formula, symmetry, method, result
Pu1 Rb4 Te8 U3, #166, r²SCAN+rVV10, μ_U 2.76 Bohr magnetons; μ_Pu 5.12 Bohr magnetons
Cu1 I6 Mn1 Na2, #146, r²SCAN+U+rVV10, μ_Cu -0.21 Bohr magnetons; μ_Mn 4.45 Bohr magnetons
LaCrFeP2, I-4m2, r2SCAN meta-GGA, μ_Cr 1.88 Bohr magnetons; μ_Fe 1.73 Bohr magnetons; μ_P -0.07 Bohr magnetons
Ni3Pt4Cu, Pmma, r2SCAN meta-GGA, μ_Cu 0.04 Bohr magnetons
Ga1 Ni8, #139, r2SCAN meta-GGA, μ_Ga -0.03 Bohr magnetons
Cl4 K2 O2 Pu1, #12, r²SCAN+U, μ_Pu 1.63 Bohr magnetons; μ_O -0.11 Bohr magnetons
Am1 Cr1 S3, #62, r2SCAN meta-GGA, μ_Cr 2.73 Bohr magnetons; μ_Am 6.06 Bohr magnetons
Al1 Ba2 Pd2, #166, r²SCAN+rVV10, μ_Ba 0.05 Bohr magnetons
Ga1 Mn3 Ni12, #123, r2SCAN meta-GGA, μ_Ga -0.04 Bohr magnetons
Eu3 N4 Nb1, #42, r2SCAN meta-GGA, μ_Nb 0.05 Bohr magnetons
Br1 Cl1 H1 Pa1, #160, r²SCAN+rVV10, μ_Pa 1.16 Bohr magnetons; μ_H 0.03 Bohr magnetons
Bi2 Cu1 S6 U1, #146, r²SCAN+rVV10, μ_Cu -0.04 Bohr magnetons; μ_U 1.21 Bohr magnetons
Al1 Ce2 Ru2, #64, r2SCAN meta-GGA, μ_Ce 0.17 Bohr magnetons; μ_Ru -0.03 Bohr magnetons
K3 O4 Pt2, #63, r2SCAN meta-GGA, μ_O 0.11 Bohr magnetons
NaLaCo4P4, P4/mmm, r2SCAN meta-GGA, μ_La 0.10 Bohr magnetons; μ_Co 0.58 Bohr magnetons
Au1 Ba4 Ga1, #123, r²SCAN+rVV10, μ_Au 0.03 Bohr magnetons; μ_Ga 0.18 Bohr magnetons
Ag1 Cs1 F6 Na1, #5, r2SCAN meta-GGA, μ_Ag 0.38 Bohr magnetons
N6 Pa2 Rb3 U1, #12, r2SCAN meta-GGA, μ_U 0.93 Bohr magnetons
KPu(AsO4)2, C2/m, r2SCAN meta-GGA, μ_Pu 2.79 Bohr magnetons
Sr2ScMoO6, P21/c, r²SCAN+U, μ_Mo 0.53 Bohr magnetons
As2 Mg2 Pu1, #164, r2SCAN meta-GGA, μ_Pu 5.28 Bohr magnetons; μ_As -0.04 Bohr magnetons
Al3 Cr1, #221, r2SCAN meta-GGA, μ_Cr 2.91 Bohr magnetons; μ_Al -0.06 Bohr magnetons
LaCuGa, P63/mmc, r2SCAN meta-GGA, μ_La 0.12 Bohr magnetons; μ_Cu 0.06 Bohr magnetons; μ_Ga 0.09 Bohr magnetons
Br7 Cr3 S1, #156, r²SCAN+U+rVV10, μ_Cr 2.86 Bohr magnetons; μ_S -0.19 Bohr magnetons